r2SCAN predicts that Sr6YScB6O18 (R-3, rhombohedral) has a ΔH_f of -3.2 eV per atom.
SevenNet-0 (machine-learned potential) predicts that RhCaSi (P4/nmm, tetragonal) has a ΔH_f of -0.9 eV per atom.
r2SCAN gives a randomly substituted solid solution of Ba0.381Pb0.619TiO3 (P4mm, tetragonal) a ΔH_f of -2.9 eV per atom.
r2SCAN gives CsYSe2O8 (P-3, trigonal) a ΔH_f of -1.7 eV per atom.